We ran DFT (PBEsol) on Sc2Rh3In (P-3m1) and found that its formation energy per atom is -0.89 eV/atom.

When rock salt CsF is calculated with DFT (PBEsol), the CBM effective mass is 0.40 m_e.

When Ag₆Mg₂Ni₃O₈ (P2/m) is calculated with DFT (r2SCAN), the formation energy per atom is -1.09 eV/atom.

We ran DFT (r2SCAN) on Ir₂NbGa (I4/mmm) and found that its calculated energy gap is 0.00 eV.